Computed values

| Crystal | Space group | System | experimental value | Theory | Remark | Result |
|---|---|---|---|---|---|---|
| Y<sub>2</sub>CuAu<sub>3</sub>Si<sub>4</sub> | P-4m2, tetragonal | - | - | r2SCAN meta-GGA | - | n(Si 3p) per atom summed over filled states 3.1; centre of gravity of the occupied Si 3p states with respect to the Fermi energy -4.10 eV |
| Na2CaPuO4 | P2/m | - | - | HSE06 hybrid DFT | - | calculated smallest direct gap 3.52 eV |
| Bi<sub>2</sub>Te | P-3m1, trigonal | - | - | r2SCAN+rVV10 | only rough, in a semimetal | median-to-maximum ratio of the plasma frequencies along the three principal axes 1 |
| FeSi (iron monosilicide) | P2<sub>1</sub>/c, monoclinic | - | FeSi (phase not stated): saturation moment per atom = 0.1 μB (5 K, disordered alloy, per Fe atom, magnetisation measurements) | r2SCAN meta-GGA | - | maximum magnetic moment on an individual atom 1.29 Bohr magnetons; saturation magnetization 0.00 T; magnitude of the spin polarization at the Fermi level 0.00 %; energy gain of the FM state over the most stable alternative spin configuration -17 meV per magnetic atom |
| zircon lutetium orthovanadate | - | (001) in-plane biaxial strain of +2.4% | - | r2SCAN+rVV10 | - | ΔE vs. the undeformed cell 12.13 meV/atom; mean in-plane stress σ<sub>∥</sub> (positive = tensile) 6.070 GPa |
| glassy germanium-antimony-tellurium-selenium (16 at.% Ge, 13 at.% Sb, 36.9 at.% Te and 34.1 at.% Se) | - | - | - | r2SCAN+D3 | a learned potential made the glass | calculated gap without tail states 1.265 eV |
| CuP<sub>10</sub> | P-1, triclinic | substitutional O on the P site, 2i site at (0.25, 0.91, 0.55) | - | r2SCAN+rVV10 with HSE06 band edges | - | zero-phonon line for hole capture in charge state 0 1.03 eV; ΔE<sub>b</sub> (classical, nonradiative hole capture, q = 0) 0.01 eV |
| (110) MgWRh<sub>2</sub> surface | P4/mmm, tetragonal | film thickness 4.0 Å | - | MS-PBEl | - | N(E) within ~0.2 eV of E<sub>F</sub> 0.811 states/eV per atom |
| C12H18N8O2 | P-1 | - | - | r2SCAN+rVV10 shifted to the HSE06 gap | - | n<sub>∞</sub> 1.70; ε<sub>inf</sub> 2.89; real refractive index (589 nm) 1.73; long-wavelength birefringence 0.352; birefringence at a wavelength of 589 nm 0.382; Abbe number 32 |
| Y<sub>2</sub>Ni<sub>4</sub>RuGe<sub>3</sub> | P-4m2, tetragonal | - | - | r2SCAN meta-GGA | - | V<sub>zz</sub> at the Y nucleus -1.93 ×10²¹ V/m²; η<sub>Q</sub>(Y) 0.39; V<sub>zz</sub> at the Ru nucleus -4.35 ×10²¹ V/m²; η<sub>Q</sub>(Ru) 0.00; Ru quadrupolar coupling constant C<sub>Q</sub> (absolute value) 48.4 MHz; highest nuclear quadrupole resonance frequency of ruthenium 14.5 MHz |
| MgCo6Ga6 | Immm | - | - | r2SCAN+SOC | - | magnetocrystalline anisotropy constant 0.93 MJ/m³; magnetic anisotropy ΔE 0.17 meV per magnetic atom; anisotropy field B<sub>a</sub> 3.9 T; magnetic hardness parameter κ 1.78; upper limit of the energy product 73 kJ/m³; spin-only magnetisation 0.61 T |
| RbYS4 | P4/nbm | - | - | r2SCAN meta-GGA | - | energy above hull (E<sub>hull</sub>) 12 meV/atom; cohesive energy 4.21 eV per atom; mass density 3.44 g/cm3 |